{"compound": "orthorhombic Sn2In2CuAgS8", "space_group": "Imm2", "system": "neutral tin antisite on the sulfur site (SnS) (next to 1 Cu, 1 In and 2 Sn), 28 atoms per supercell", "method": "GGA-PBEsol", "mean outward relaxation of the nearest neighbours around the defect [Å]": 0.236, "maximum host-atom displacement Δr_max [Å]": 0.735}
{"compound": "trigonal Al3Cu8Ru", "space_group": "P3m1", "system": "neutral aluminum antisite on the copper site (AlCu) (site 2 of 8), 36 atoms per supercell", "method": "r²SCAN", "mean outward relaxation of the nearest neighbours around the defect [Å]": 0.028, "maximum host-atom displacement Δr_max [Å]": 0.357}
{"compound": "ThCoSb", "space_group": "F-43m", "system": "neutral Sb vacancy, 48-atom cell", "method": "r²SCAN", "mean outward relaxation of the nearest neighbours around the defect [Å]": 0.376, "maximum host-atom displacement Δr_max [Å]": 0.376}
{"compound": "Ca2RhPt3Sn4", "space_group": "P-4m2", "system": "neutral Pt-on-Sn antisite (site 2 of 3), 30-atom cell", "method": "r²SCAN", "mean outward relaxation of the nearest neighbours around the defect [Å]": 0.073, "maximum host-atom displacement Δr_max [Å]": 0.193}
{"compound": "monoclinic Sn2TaZrSe8", "space_group": "P2/m", "system": "neutral tin-site vacancy (VSn), 36 atoms per supercell", "method": "r2SCAN+D3(BJ)", "remark": "doubtful: the cell, or its vacuum, may be too small for this result", "mean outward relaxation of the nearest neighbours around the defect [Å]": 0.017, "maximum host-atom displacement Δr_max [Å]": 0.718}
{"compound": "tetragonal SnIn2Te", "space_group": "I-42d", "system": "neutral indium-site vacancy (VIn), 32 atoms per supercell", "method": "r²SCAN", "mean outward relaxation of the nearest neighbours around the defect [Å]": -0.331, "maximum host-atom displacement Δr_max [Å]": 0.826}
{"compound": "hexagonal Al5GaSrBa4", "space_group": "P-6m2", "system": "neutral barium-site vacancy (VBa) (14-fold site), 33 atoms per supercell", "method": "r²SCAN", "mean outward relaxation of the nearest neighbours around the defect [Å]": -0.118, "maximum host-atom displacement Δr_max [Å]": 0.648}
{"compound": "tetragonal Ga2AgNaS4", "space_group": "I-4", "system": "neutral silver antisite on the gallium site (AgGa) (site 1 of 2), 32 atoms per supercell", "method": "r²SCAN", "mean outward relaxation of the nearest neighbours around the defect [Å]": 0.180, "maximum host-atom displacement Δr_max [Å]": 0.247}